Simulation summary

TaFe₂B₂ (space group P4/mbm)
functional: DFT-r2SCAN
magnetic moment: 0.00 μB/formula unit

TiVWB3 (space group Pmn21)
functional: DFT-r2SCAN
total magnetic moment per formula unit: 0.00 μB

WHf2TiO8 (space group C222)
functional: DFT-PBEsol
remark: another spin order may be lower
net magnetic moment: 1.52 μB/formula unit

YCr₄Ni₃O₁₂ (space group Im3̄)
functional: DFT-r2SCAN
remark: another spin order may be lower
magnetic moment: 14.96 μB/formula unit

Fe₆ZnSi (space group P4/mmm)
functional: HISS
remark: another spin order may be lower
magnetic moment: 17.36 μB/formula unit

V₄GeC₂ (space group R3̄m)
functional: DFT-r2SCAN
magnetic moment: 1.76 μB per formula unit

VMnB (space group Fmmm)
functional: DFT (LDA)
magnetic moment per formula unit: 0.46 μB

rubidium hexafluoroniobate (space group Fm3̄m)
functional: DFT-PBE
total spin moment per formula unit: 0.00 μB